Simulation summary

crystal, space group, case, functional, electronic specific-heat coefficient γ [mJ/(mol K²)]
Zr3TiC2Sn2, P3m1, uniaxial [11-20] strain of +1.2%, PBEsol+DMFT, 9.952
TiAs, P-6m2, -3% biaxial strain in the (0001) plane, PBEsol+DMFT, 9.352
Ba2NiAl, R3m, -, PBEsol+DMFT, 11.304
CrHfWN3, P3m1, constrained to the CrTiWN3 lattice, PBEsol+DMFT, 9.018
TaTiNi2, P4/mmm, -, PBEsol+DMFT, 16.024
Zr2Ru3IrSi3, Amm2, -, PBEsol+DMFT, 12.006
Fe2PtCo3Ir2, Pmmm, -, PBEsol+DMFT, 91.92
PbMn2N3, Cmcm, -, PBEsol+DMFT, 9.654
FeAs4, C2/m, "(0 0 1)-oriented surface, slab thickness = 9.3 Å", PBEsol+DMFT, 7.640
MoIr2Co, Ama2, uniaxial [100] strain of +3%, PBEsol+DMFT, 12.140
HfRhCoGa, F-43m, "(1 1 0)-oriented surface, slab thickness = 6.5 Å", PBEsol+DMFT, 7.952
CoSbS, P21/c, -, PBEsol+DMFT, 0.888